When Ta7Hg2C6 (P-3m1, trigonal) is calculated with r2SCAN, the net moment per formula unit is 0.00 μB.

We ran SOGGA on PtPd3Ni4 (I4/mmm) and found that its net moment per formula unit is 4.33 μB.

When CrAu3 (Pm-3m, cubic) is calculated with TM, the net moment per formula unit is 4.49 μB.

We ran PBE on CoIrNiAl (Pmmm, orthorhombic) (remark: another spin order may be lower) and found that its net moment per formula unit is 1.46 μB.